## Sc2VCo3 (R-3m)
r2SCAN meta-GGA results
Sc 3d PDOS at E_F (states/eV/Sc atom): 0.41
V 3d PDOS at E_F (states/eV/V atom): 0.90
Co 3d PDOS at E_F (states/eV/Co atom): 0.58

## Ra2(NO3)(OH)3 (P-62m)
r2SCAN meta-GGA results
electron effective mass in the ab plane: 14 m0
m_e* along c: 3.9 m0

## Ir7Al (Fm-3m)
r2SCAN meta-GGA results
avg. Bader vol. (Ir): 15.5 Å3
avg. Bader vol. (Al): 4.3 Å3

## brannerite-type zinc metavanadate, F_O, Wyckoff 4i, at 0.35 0 0.89 in direct coordinates
HSE06 hybrid DFT results
ZPL (h⁺ capture at q = 0): 2.02 eV
reorganization energy for hole capture by the q = 0 defect: 0.86 eV
mean phonon energy ħω for hole capture at q = 0: 92 meV
lower bound on the Huang–Rhys factor S for hole capture in charge state 0: 9.3
classical hole capture barrier (q = 0): 0.40 eV
peak emission energy E_em for hole capture at charge 0 (if radiative): 1.16 eV